First-principles data

- BaCdOS, slab model of the (11$\bar{2}$0) surface, slab thickness of about 8 Å, surface indexed in the ordered cell: SG4 ionization potential (IP) 4.43 eV
- RbInP (space group No. 12), (0 1 0) facet, slab thickness = 8.3 Å: r²SCAN+rVV10+SOC surface ionization potential (IP) 2.79 eV
- Mg6HfS8 (space group Fm-3m), (210) surface, ending in HfS2 (out of Mg2HfS4) over Mg4S4, from the bulk band edges: DFT-r2SCAN surface ionization potential (IP) 6.10 eV
- CsB$_{9}$H$_{14}$ (space group No. 2), (1 0 0) facet, outermost layer H (out of CsH), subsurface half a layer of H, half a layer of H, Cs (out of CsH) and B, from the bulk band edges: DFT-HSE06 surface ionization potential (IP) 6.18 eV
- SbO(AsO4) (space group C2/c), (110) surface: DFT-r2SCAN surface ionization potential (IP) 9.14 eV
- AgGaGeO$_{4}$ (space group No. 82), (1 1 0) facet, outermost layer O, subsurface AgGa, from the bulk band edges: DFT-HSE06 surface ionization potential (IP) 8.02 eV
- ordered In$_{0.75}$Al$_{0.25}$As (space group No. 215), (1 1 0) facet, outermost layer InAlAs$_{2}$, subsurface As, from the bulk band edges: DFT-HSE06 surface ionization potential (IP) 5.45 eV
- ordered In$_{0.4}$Ga$_{0.6}$P$_{0.4}$Sb$_{0.6}$ (space group No. 8), (0 1 0) facet, slab thickness = 8.5 Å: PBEsol+D3(BJ) surface ionization potential (IP) 4.81 eV